Computed values

r²SCAN gives AgMgSr [P-62m] an absorption cross section per unit volume of a small sphere in water from 400 to 700 nm of 38 μm²/μm³ and an absorption cross section per unit volume of a small sphere in water from 700 to 1350 nm of 4.1 μm²/μm³. PBEsol+DMFT predicts that Ca₂CrF₁₀V [P-1] (6 GPa) has a maximum PM-phase persistent d-shell moment of 2.928 Bohr magnetons and a max. instantaneous d moment of 3.006 Bohr magnetons. r²SCAN+U+rVV10 gives Br₈CrGe₂Tl [P-3] a volume per atom of 29.1 Å3/atom. MS-B86bl gives the (010) surface of AgSbSe [Pnma] (6.4 Å film) (remark: doubtful: it includes the strain energy of another functional's geometry) a surface formation energy of 0.15 J/m².